Computed values

* Sb4S3 (R-3m): r²SCAN+rVV10 unit cell volume (hexagonal axes, Z = 3) 555.2 Å³
* CI3F3Si (C2/m): SevenNet-l3i5+D3(BJ) (machine-learned potential) unit cell volume (32 atoms) 892.0 Å³
* CO2 (Pbcn): r²SCAN+D3(BJ) (remark: doubtful: two programs disagree under rVV10) unit cell volume 171.2 Å³, number of atoms in the cell 12
* strontium hexafluorogermanate (Fm-3m): PET-MAD-S 1.6 (machine-learned potential) unit cell volume (32 atoms) 597.3 Å³